Simulation summary

Nb2MoRu [Fm-3m] by r²SCAN → cell volume 258.9 Å³, number of formula units Z 4
SrHSBr [P63mc, hexagonal] by GGA-PBEsol (remark: doubtful: it relaxed to a cell whose proportions differ from the given one's by over 8%) → volume of the conventional unit cell (8 atoms) 213.8 Å³
Cd3ZnS2Te2 [P3m1, trigonal] by Stillinger-Weber (force field) → unit cell volume 222.3 Å³, number of formula units Z 1, volume per atom 27.79 Å³
Ga2SeS [P3m1, trigonal] by PBE+D3 → unit cell volume (8 atoms) 188.8 Å³
Ga3AlN3P [P3m1] by DFT-LDA → unit cell volume 103.7 Å³, number of formula units Z 1, volume per atom 12.97 Å³
Sc3Al2InN6 [Cm, monoclinic] by r²SCAN → conventional cell volume 258.6 Å³, number of formula units Z 2
CuCdZn2O4 [P3m1, trigonal] by GGA-PBEsol (remark: doubtful) → cell volume 101.2 Å³, number of atoms in the cell 8, volume per atom 12.66 Å³
LiFe2O3 [P-1, triclinic] by HSE → cell volume V 109.3 Å³, number of formula units Z 2